Simulation summary

| Compound | Symmetry | Method | Remark | Formation energy [eV per atom] |
|---|---|---|---|---|
| La2Ti3O9 | I23 | r2SCAN | - | -3.5 |
| BaLa2Mn6Si6 | I4/mmm | r2SCAN | - | -0.6 |
| CaLaIn2 | P4/mmm | r2SCAN | - | -0.6 |
| SrTcTeO6 | P312 | r2SCAN | - | -1.9 |
| CaMn4S8 | R-3m | r2SCAN | - | -1.0 |
| Y2Ir4GaGe3 | P-4m2 | r2SCAN | - | -0.8 |
| ordered Cd0.2Hg0.4Zn0.4S | Cm | PBEsol | - | -0.5 |
| NaRa2O6Cl | Fm-3m | LDA | doubtful: it includes the strain energy of another functional's geometry | -1.6 |
| Mn4Fe2SiGe5 | Immm | r2SCAN | - | -0.1 |
| PdCuIn | P-6m2 | r2SCAN | - | -0.3 |
| NbNi2Al3 | P4/mmm | RPA@r2SCAN | - | -0.5 |
| Zr4C3N | P4/mmm | rSCAN | doubtful: it includes the strain energy of another functional's geometry | -1.3 |
| ScZrNS | R3m | r2SCAN | - | -1.9 |
| TiNiAl | P-62m | r2SCAN | - | -0.6 |
| Pr4O4Se3 | Amm2 | r2SCAN | - | -3.0 |
| Sr2Pd3P3 | Immm | PBEsol | - | -1.0 |
| In4HgSeTe2 | P2/m | r2SCAN | - | -0.3 |
| orthorhombic CaNbO3 | - | PBEsol | - | -2.9 |
| Sc2AgHg | Fm-3m | r2SCAN+rVV10 | - | -0.4 |
| ZnWN2 | P6_3/mmc | LDA | doubtful: it includes the strain energy of another functional's geometry | -0.9 |
| MgSbS2I | C2/m | PET-OMat-S (machine-learned potential) | - | -0.8 |
| Ca4MgIn5 | P4/mmm | r2SCAN | - | -0.5 |
| LaY3Pd2 | Pmc21 | r2SCAN | - | -0.6 |
| Mg3La4Ge | P4/mmm | MS-B86bl | doubtful: it includes the strain energy of another functional's geometry | -0.3 |